First-principles data

compound, symmetry, case, method, average transverse strain [%]
Eu2O2Se, "P-3m1, trigonal", -3% uniaxial strain parallel to [11-20], PBEsol, 1.067
beta-GaSe, "P6_3/mmc, hexagonal", -2% uniaxial strain parallel to [11-20], HSE06+D3, 0.381
MgCdZnO3, "P3m1, trigonal", +0.75% uniaxial strain parallel to [1-100], r2SCAN, -0.269
SrMgPt4Sn2, "R-3m, rhombohedral", +0.5% uniaxial strain parallel to [0001], r2SCAN, -0.091
PoBiBr, P3m1, +1% uniaxial strain along [11-20], HSE06+D3, -0.223
MgGa2GeN4, "I-42m, tetragonal", -1% uniaxial strain parallel to [001], HSE06, 0.374
B4PAsSb2, "R3m, rhombohedral", -1% uniaxial strain parallel to [11-20], HSE06, 0.138
ordered Mg0.6Zn0.4Se, "I-4m2, tetragonal", +2% uniaxial strain parallel to [110], r2SCAN, -0.768